Pb2HgS2I2 (C2/m) was studied in r2SCAN shifted to the HSE06 gap + spin-orbit coupling, where its calculated E_onset − Eg equals 0.09 eV, its absorption threshold for vertical transitions at α = 10 μm⁻¹ equals 2.79 eV, its direct contribution to the absorption coefficient at 589 nm equals 0.00 per μm and its theoretical maximum power conversion efficiency of a 0.5 μm thick solar cell from direct absorption equals 10.6 %.

orthorhombic NaHgOsO4 (No. 63) was studied in r2SCAN+rVV10 shifted to the HSE06 gap, where its calculated E_onset − Eg equals 0.54 eV, its absorption threshold for vertical transitions at α = 10 μm⁻¹ equals 3.93 eV, its direct contribution to the absorption coefficient at 589 nm equals 2.2 per μm and its theoretical maximum power conversion efficiency of a 0.5 μm thick solar cell from direct absorption equals 13.1 %.

tetragonal Sr3CaMn2O8 (No. 99) was studied in r2SCAN+U shifted to the HSE06 gap, where its calculated E_onset − Eg equals 0.22 eV, its absorption threshold for vertical transitions at α = 10 μm⁻¹ equals 3.26 eV, its direct contribution to the absorption coefficient at 589 nm equals 0.00 per μm and its theoretical maximum power conversion efficiency of a 0.5 μm thick solar cell from direct absorption equals 10.2 %.

orthorhombic Sr3BCNCl2 (No. 62) was studied in r2SCAN shifted to the HSE06 gap, where its calculated E_onset − Eg equals 0.18 eV, its absorption threshold for vertical transitions at α = 10 μm⁻¹ equals 3.51 eV, its direct contribution to the absorption coefficient at 589 nm equals 0.00 per μm and its theoretical maximum power conversion efficiency of a 0.5 μm thick solar cell from direct absorption equals 5.6 %.

Cs3RbAg2As2 (Pm) was studied in r2SCAN+rVV10 shifted to the HSE06 gap, where its calculated E_onset − Eg equals 0.26 eV, its absorption threshold for vertical transitions at α = 10 μm⁻¹ equals 2.33 eV, its direct contribution to the absorption coefficient at 589 nm equals 1.8 per μm and its theoretical maximum power conversion efficiency of a 0.5 μm thick solar cell from direct absorption equals 22.7 %.

Within r2SCAN+rVV10 shifted to the HSE06 gap, monoclinic Rb2PtI4Cl2 (No. 12) is found to have a calculated E_onset − Eg of 0.76 eV, an absorption threshold for vertical transitions at α = 10 μm⁻¹ of 2.42 eV, a direct contribution to the absorption coefficient at 589 nm of 1.9 per μm and a theoretical maximum power conversion efficiency of a 0.5 μm thick solar cell from direct absorption of 12.0 %.